formula  symmetry  theory  E_hull [meV/atom]  energy of cohesion [eV per atom]  density of states at the Fermi level [per eV per atom]  γ_band [mJ/(mol K²)]  density ρ [g/cm³]
orthorhombic CoCaH4  Cmcm, #63  DFT (r2SCAN)  44  3.12  0.10  1.44  3.39